Computed values

Within revTPSS, Hf2MoIn (space group P4/mmm) is found to have a cell volume (Z = 1) of 77.85 Å³. Within HSE06 hybrid DFT, VCu3 (space group Pm-3m) is found to have a conventional cell volume of 53.16 Å³, a number of formula units Z of 1 and a volume per atom of 13.29 Å³. SmLaSiO5 (space group P2_1/c) was studied in r2SCAN+rVV10, where its unit cell volume equals 440.6 Å³ and its number of atoms in the cell equals 32. Within r2SCAN meta-GGA, Ti3FePd2Al3 (space group P-62m) is found to have a volume of the unit cell of 135.0 Å³ and a number of formula units Z of 1. MnIr2O5 (space group P63/mmc) was studied in r2SCAN+U, where its cell volume V equals 178.6 Å³ and its number of formula units Z equals 2. Within SevenNet-0 (machine-learned potential), AlInCu2O4 (space group P-3m1) is found to have a unit cell volume of 97.25 Å³ and a number of formula units Z of 1. VTiO3 (space group R3c) was studied in MACE-MPA-0 (machine-learned potential), where its cell volume (hexagonal axes) equals 326.7 Å³ and its number of formula units Z equals 6. Within PET-OMat-S (machine-learned potential), In6Ag3Au3NiCu2 (space group R3) is found to have a cell volume (hexagonal axes, Z = 3) of 899.1 Å³. Within LAK, SnMg3SrN4 (space group Cm) is found to have a unit cell volume of 257.2 Å³ and a number of formula units Z of 2. Within r2SCAN meta-GGA, Pb3WO5I2 (space group Cmcm) is found to have a volume of the unit cell of 939.0 Å³, a number of atoms in the cell of 44 and a volume per atom of 21.34 Å³. HfCaN2 (space group R-3m) was studied in r2SCAN meta-GGA, where its cell volume V (hexagonal axes) equals 156.0 Å³ and its number of formula units Z equals 3. Within DFT (PBEsol), Zr3CuAu2Ga3Sn3 (space group P-1) is found to have a cell volume of 220.5 Å³ and a number of atoms in the cell of 12. Within DFT (PBEsol), Al6ZnCuLa2 (space group P4mm) is found to have a unit cell volume of 194.9 Å³, a number of atoms in the cell of 10 and a volume per atom of 19.49 Å³. In6P5As (space group C222) was studied in GFN1-xTB (tight binding), where its cell volume V (24 atoms) equals 643.8 Å³. Hf3TaC4 (space group R-3m) was studied in r2SCAN meta-GGA, where its volume of the unit cell (hexagonal axes) equals 290.4 Å³ and its number of atoms in the cell equals 24. NiCa2O3F (space group P4/nmm) was studied in PBE+U, where its volume of the unit cell equals 173.2 Å³, its number of formula units Z equals 2 and its volume per atom equals 12.37 Å³. Within r2SCAN+U, FeP2O7 (space group P21/m) is found to have a unit cell volume of 282.0 Å³ and a number of atoms in the cell of 20. Ge2Sc2Te5 (space group P-3m1) was studied in DFT-LDA, where its unit cell volume equals 244.2 Å³ and its number of atoms in the cell equals 9. Within r2SCAN+rVV10, Hg2S (space group Pnma) is found to have a volume of the unit cell of 301.6 Å³ and a number of formula units Z of 4. Ga2SiO5 (space group Cmcm) was studied in MACE-MPA-0 (machine-learned potential), where its unit cell volume equals 329.2 Å³ and its number of atoms in the cell equals 32. Mg2CdZnS4 (space group Pm) was studied in DFT (PBEsol), where its cell volume V (8 atoms) equals 177.6 Å³ and its volume per atom equals 22.20 Å³. Within r2SCAN meta-GGA, Ga4Ti2Y (space group I4/mmm) is found to have a cell volume of 245.9 Å³ and a number of formula units Z of 2. RhNiAs (space group Pnma) was studied in r2SCAN meta-GGA, where its unit-cell volume equals 156.6 Å³, its number of atoms in the cell equals 12 and its volume per atom equals 13.05 Å³. Within DFT (PBEsol), Pd2Lu2Si (space group Immm) is found to have a unit cell volume of 187.2 Å³ and a number of formula units Z of 2. WHI2 (space group Cmcm) was studied in r2SCAN+U+rVV10, where its unit cell volume (16 atoms) equals 459.5 Å³. Within r2SCAN meta-GGA, Ta2NbN3 (space group R32) is found to have a cell volume V (hexagonal axes, 18 atoms) of 195.0 Å³. Within r2SCAN+rVV10, MnMgS2 (space group Imm2) is found to have a unit cell volume (16 atoms) of 277.1 Å³. Within DFT (PBEsol), ZnLiRbS2 (space group I-4m2) is found to have a unit cell volume (10 atoms) of 209.5 Å³. Within r2SCAN+SOC, ordered Sr0.5Ca1.5Pt2Ga (space group C2) is found to have a unit cell volume (20 atoms) of 434.5 Å³. Within r2SCAN meta-GGA, Nb2P3 (space group P-6m2) is found to have a volume of the unit cell (5 atoms) of 85.08 Å³. Within optB88-vdW, Mg3SiGe2N3P3 (space group P31m) is found to have a unit cell volume of 204.6 Å³ and a number of formula units Z of 1. Within rev-vdW-DF2, WTaCN (space group Cm) is found to have a unit cell volume of 85.04 Å³ and a number of formula units Z of 2.